Computed values

We ran DFT (r2SCAN) on monoclinic Ti7Ga3 (C2/m) and found that its energy above the hull (EAH) is 57 meV/atom, its cohesion energy is 4.49 eV per atom, its density of states at the Fermi energy is 0.78 per eV per atom, its band-structure Sommerfeld coefficient γ_band is 18.4 mJ/(mol K²) and its calculated density is 5.54 g cm⁻³.

When orthorhombic NiPtO4 (Cmmm) is calculated with r2SCAN+U, the energy above the hull (EAH) is 40 meV/atom, the density of states at the Fermi energy is 0.05 per eV per atom, the band-structure Sommerfeld coefficient γ_band is 0.78 mJ/(mol K²), the calculated density is 8.43 g cm⁻³ and the formation energy per atom including spin-orbit coupling is -0.757 eV per atom.

When orthorhombic CeBC (P212121) is calculated with DFT (r2SCAN), the energy above the hull (EAH) is 57 meV/atom, the cohesion energy is 6.42 eV per atom, the density of states at the Fermi energy is 0.61 per eV per atom, the band-structure Sommerfeld coefficient γ_band is 4.32 mJ/(mol K²) and the calculated density is 6.29 g cm⁻³.

We ran DFT (r2SCAN) on tetragonal Mg3Ga2Sn (P4/mmm) and found that its energy above the hull (EAH) is 102 meV/atom, its cohesion energy is 2.45 eV per atom, its density of states at the Fermi energy is 0.35 per eV per atom, its band-structure Sommerfeld coefficient γ_band is 4.98 mJ/(mol K²), its calculated density is 4.52 g cm⁻³ and its formation energy per atom including spin-orbit coupling is -0.102 eV per atom.

We ran r2SCAN+U on Ca2Co2O5 (Pbcm) and found that its energy above the hull (EAH) is 70 meV/atom, its density of states at the Fermi energy is 0.09 per eV per atom, its band-structure Sommerfeld coefficient γ_band is 1.89 mJ/(mol K²) and its calculated density is 4.32 g cm⁻³.

When ScNi2In (P63/mmc) is calculated with DFT (r2SCAN), the energy above the hull (EAH) is 58 meV/atom, the cohesion energy is 4.34 eV per atom, the density of states at the Fermi energy is 0.77 per eV per atom, the band-structure Sommerfeld coefficient γ_band is 7.28 mJ/(mol K²) and the calculated density is 7.27 g cm⁻³.

We ran DFT (r2SCAN) on Zr2Ni2Zn3 (C2/m) and found that its energy above the hull (EAH) is 0.0 meV/atom, its cohesion energy is 4.00 eV per atom, its density of states at the Fermi energy is 0.58 per eV per atom, its band-structure Sommerfeld coefficient γ_band is 9.52 mJ/(mol K²) and its calculated density is 7.75 g cm⁻³.

When tetragonal Sc2Pd9Te (P4/mmm) is calculated with DFT (r2SCAN), the energy above the hull (EAH) is 40 meV/atom, the cohesion energy is 4.58 eV per atom, the density of states at the Fermi energy is 0.54 per eV per atom, the band-structure Sommerfeld coefficient γ_band is 15.1 mJ/(mol K²), the calculated density is 10.16 g cm⁻³ and the formation energy per atom including spin-orbit coupling is -0.637 eV per atom.

When orthorhombic Fe14IrGa (Cmmm) is calculated with DFT (r2SCAN), the energy above the hull (EAH) is 12 meV/atom, the cohesion energy is 4.77 eV per atom, the density of states at the Fermi energy is 0.50 per eV per atom, the band-structure Sommerfeld coefficient γ_band is 18.9 mJ/(mol K²), the calculated density is 8.94 g cm⁻³ and the formation energy per atom including spin-orbit coupling is -0.069 eV per atom.

When hexagonal Mg2PtAl (P63/mmc) is calculated with DFT (r2SCAN), the energy above the hull (EAH) is 0.0 meV/atom, the cohesion energy is 3.93 eV per atom, the density of states at the Fermi energy is 0.27 per eV per atom, the band-structure Sommerfeld coefficient γ_band is 2.52 mJ/(mol K²), the calculated density is 6.35 g cm⁻³ and the formation energy per atom including spin-orbit coupling is -0.751 eV per atom.

When triclinic Ag2SnAsS4 (P1) is calculated with DFT (r2SCAN), the energy above the hull (EAH) is 91 meV/atom, the cohesion energy is 3.16 eV per atom, the density of states at the Fermi energy is 0.56 per eV per atom, the band-structure Sommerfeld coefficient γ_band is 10.48 mJ/(mol K²), the calculated density is 5.27 g cm⁻³ and the formation energy per atom including spin-orbit coupling is -0.193 eV per atom.

We ran DFT (r2SCAN) on cubic Y2RuRh (Fm-3m) and found that its energy above the hull (EAH) is 9 meV/atom, its cohesion energy is 5.60 eV per atom, its density of states at the Fermi energy is 0.48 per eV per atom, its band-structure Sommerfeld coefficient γ_band is 4.52 mJ/(mol K²) and its calculated density is 8.06 g cm⁻³.

We ran DFT (r2SCAN) on monoclinic LiPa2O5 (C2/c) and found that its energy above the hull (EAH) is 55 meV/atom, its cohesion energy is 7.08 eV per atom, its density of states at the Fermi energy is 0.26 per eV per atom, its band-structure Sommerfeld coefficient γ_band is 4.88 mJ/(mol K²), its calculated density is 9.56 g cm⁻³ and its formation energy per atom including spin-orbit coupling is -3.534 eV per atom.

We ran DFT (r2SCAN) on tetragonal Y2CoNi3Si4 (P-4m2) and found that its energy above the hull (EAH) is 7 meV/atom, its cohesion energy is 5.40 eV per atom, its density of states at the Fermi energy is 0.43 per eV per atom, its band-structure Sommerfeld coefficient γ_band is 10.2 mJ/(mol K²) and its calculated density is 5.96 g cm⁻³.

When orthorhombic Ce3Pb4Sn3 (Cmmm) is calculated with DFT (r2SCAN), the energy above the hull (EAH) is 5 meV/atom, the cohesion energy is 3.88 eV per atom, the density of states at the Fermi energy is 0.61 per eV per atom, the band-structure Sommerfeld coefficient γ_band is 14.3 mJ/(mol K²), the calculated density is 9.20 g cm⁻³ and the formation energy per atom including spin-orbit coupling is -0.602 eV per atom.

We ran DFT (r2SCAN) on monoclinic Ir2In5 (C2/c) and found that its energy above the hull (EAH) is 11 meV/atom, its cohesion energy is 4.01 eV per atom, its density of states at the Fermi energy is 0.29 per eV per atom, its band-structure Sommerfeld coefficient γ_band is 4.76 mJ/(mol K²), its calculated density is 11.01 g cm⁻³ and its formation energy per atom including spin-orbit coupling is -0.251 eV per atom.

We ran DFT (r2SCAN) on tetragonal Na2Au (I4/mcm) and found that its energy above the hull (EAH) is 0.0 meV/atom, its cohesion energy is 2.14 eV per atom, its density of states at the Fermi energy is 0.29 per eV per atom, its band-structure Sommerfeld coefficient γ_band is 2.04 mJ/(mol K²), its calculated density is 5.40 g cm⁻³ and its formation energy per atom including spin-orbit coupling is -0.279 eV per atom.

We ran DFT (r2SCAN) on tetragonal Hf3Au4 (I4/mmm) and found that its energy above the hull (EAH) is 0.0 meV/atom, its cohesion energy is 5.28 eV per atom, its density of states at the Fermi energy is 0.35 per eV per atom, its band-structure Sommerfeld coefficient γ_band is 5.74 mJ/(mol K²), its calculated density is 16.63 g cm⁻³ and its formation energy per atom including spin-orbit coupling is -0.631 eV per atom.

We ran DFT (r2SCAN) on hexagonal Th2AuSi3 (P-6m2) and found that its energy above the hull (EAH) is 0.0 meV/atom, its cohesion energy is 5.69 eV per atom, its density of states at the Fermi energy is 0.36 per eV per atom, its band-structure Sommerfeld coefficient γ_band is 5.16 mJ/(mol K²), its calculated density is 9.69 g cm⁻³ and its formation energy per atom including spin-orbit coupling is -0.824 eV per atom.

When tetragonal Rh2Pt3Cu (P4/mmm) is calculated with DFT (r2SCAN), the energy above the hull (EAH) is 28 meV/atom, the cohesion energy is 5.37 eV per atom, the density of states at the Fermi energy is 1.12 per eV per atom, the band-structure Sommerfeld coefficient γ_band is 15.90 mJ/(mol K²), the calculated density is 16.65 g cm⁻³ and the formation energy per atom including spin-orbit coupling is -0.069 eV per atom.

When monoclinic Cu6GaAl3 (P21/m) is calculated with DFT (r2SCAN), the energy above the hull (EAH) is 26 meV/atom, the cohesion energy is 3.88 eV per atom, the density of states at the Fermi energy is 0.23 per eV per atom, the band-structure Sommerfeld coefficient γ_band is 5.4 mJ/(mol K²) and the calculated density is 6.99 g cm⁻³.

When monoclinic Sc2Hf4In3N3 (C2/c) is calculated with DFT (r2SCAN), the energy above the hull (EAH) is 0.0 meV/atom, the cohesion energy is 5.82 eV per atom, the density of states at the Fermi energy is 0.26 per eV per atom, the band-structure Sommerfeld coefficient γ_band is 7.4 mJ/(mol K²), the calculated density is 9.76 g cm⁻³ and the formation energy per atom including spin-orbit coupling is -1.234 eV per atom.

When tetragonal V8Mn (I4/mmm) is calculated with DFT (r2SCAN), the energy above the hull (EAH) is 14 meV/atom, the cohesion energy is 4.55 eV per atom, the density of states at the Fermi energy is 1.34 per eV per atom, the band-structure Sommerfeld coefficient γ_band is 28.44 mJ/(mol K²) and the calculated density is 6.60 g cm⁻³.

When MgRh2Sb (P4/mmm) is calculated with DFT (r2SCAN), the energy above the hull (EAH) is 55 meV/atom, the cohesion energy is 4.34 eV per atom, the density of states at the Fermi energy is 0.30 per eV per atom, the band-structure Sommerfeld coefficient γ_band is 2.88 mJ/(mol K²), the calculated density is 9.27 g cm⁻³ and the formation energy per atom including spin-orbit coupling is -0.546 eV per atom.

When orthorhombic Pt5AgZn6 (Cmmm) is calculated with DFT (r2SCAN), the energy above the hull (EAH) is 18 meV/atom, the cohesion energy is 3.88 eV per atom, the density of states at the Fermi energy is 0.21 per eV per atom, the band-structure Sommerfeld coefficient γ_band is 6.1 mJ/(mol K²), the calculated density is 14.23 g cm⁻³ and the formation energy per atom including spin-orbit coupling is -0.505 eV per atom.

When tetragonal TaNbFe2 (P4/mmm) is calculated with DFT (r2SCAN), the energy above the hull (EAH) is 71 meV/atom, the cohesion energy is 5.92 eV per atom, the density of states at the Fermi energy is 0.69 per eV per atom, the band-structure Sommerfeld coefficient γ_band is 6.48 mJ/(mol K²), the calculated density is 11.07 g cm⁻³ and the formation energy per atom including spin-orbit coupling is 0.000 eV per atom.

We ran DFT (r2SCAN) on Ti3Cu2Au (P4mm) and found that its energy above the hull (EAH) is 80 meV/atom, its cohesion energy is 4.40 eV per atom, its density of states at the Fermi energy is 0.73 per eV per atom, its band-structure Sommerfeld coefficient γ_band is 10.32 mJ/(mol K²), its calculated density is 8.53 g cm⁻³ and its formation energy per atom including spin-orbit coupling is -0.205 eV per atom.

When ScZn2Si2 (C2/m) is calculated with DFT (r2SCAN), the energy above the hull (EAH) is 102 meV/atom, the cohesion energy is 3.53 eV per atom, the density of states at the Fermi energy is 0.24 per eV per atom, the band-structure Sommerfeld coefficient γ_band is 2.75 mJ/(mol K²) and the calculated density is 4.58 g cm⁻³.

When trigonal KAgCrBr6 (P312) is calculated with r2SCAN+U+rVV10, the energy above the hull (EAH) is 81 meV/atom, the density of states at the Fermi energy is 0.81 per eV per atom, the band-structure Sommerfeld coefficient γ_band is 17.28 mJ/(mol K²) and the calculated density is 4.06 g cm⁻³.

When tetragonal Ca2Pt4GeAs3 (P-4m2) is calculated with DFT (r2SCAN), the energy above the hull (EAH) is 123 meV/atom, the cohesion energy is 4.72 eV per atom, the density of states at the Fermi energy is 0.58 per eV per atom, the band-structure Sommerfeld coefficient γ_band is 13.6 mJ/(mol K²), the calculated density is 10.07 g cm⁻³ and the formation energy per atom including spin-orbit coupling is -0.765 eV per atom.

We ran DFT (r2SCAN) on orthorhombic Pt2ZrGa (Cmcm) and found that its energy above the hull (EAH) is 34 meV/atom, its cohesion energy is 6.03 eV per atom, its density of states at the Fermi energy is 0.26 per eV per atom, its band-structure Sommerfeld coefficient γ_band is 2.44 mJ/(mol K²), its calculated density is 13.68 g cm⁻³ and its formation energy per atom including spin-orbit coupling is -1.032 eV per atom.

We ran DFT (r2SCAN) on tetragonal LaFeAl5 (P4/mmm) and found that its energy above the hull (EAH) is 139 meV/atom, its cohesion energy is 4.05 eV per atom, its density of states at the Fermi energy is 0.26 per eV per atom, its band-structure Sommerfeld coefficient γ_band is 4.34 mJ/(mol K²) and its calculated density is 4.11 g cm⁻³.